RaMn(SO4)2 (space group C2/m) was studied in r2SCAN+U, where its electrons per atom (filled shells, Mn 3d) equals 5.1, its band centre from the valence band top (filled shells, Mn 3d) equals -1.76 eV, its electrons per atom (filled shells, S 3p) equals 1.2, its band centre from the valence band top (filled shells, S 3p) equals -7.11 eV, its electrons per atom (filled shells, O 2p) equals 5.0 and its band centre from the valence band top (filled shells, O 2p) equals -3.89 eV.